First-principles data

When C-type chromium metaphosphate (Cc) is calculated with r2SCAN+U, the effective density of valence states at 300 K is 3.8e+20 per cm³, the distance to the next valence band of its spin is 0.01 eV and the distance to the valence top of the other spin is 1.00 eV.
We ran r2SCAN meta-GGA on Zr5Fe4Ir (P4/mmm) and found that its volume is 16.9 Å³/atom.